Calculated properties

We ran r2SCAN+rVV10 on Au3Sn2 (R-3m) and found that its plasma frequency along a is 8.48 eV, its plasma frequency along b is 8.48 eV, its plasma frequency along c is 7.61 eV and its highest plasma frequency of any direction is 8.48 eV.
When Tl5Hg2Te5 (C2/m) is calculated with r2SCAN+rVV10, the plasma frequency along a is 2.08 eV, the plasma frequency along b is 2.11 eV, the plasma frequency along c is 2.49 eV and the highest plasma frequency of any direction is 2.50 eV.